Computed values

Crystal & Space group & Functional & Excess enthalpy over a mechanical mixture of F-43m CdS and F-43m CdSe [meV per atom] \\
\hline
Cd4SeS3 & P-43m & GGA-PBE & 4.719 \\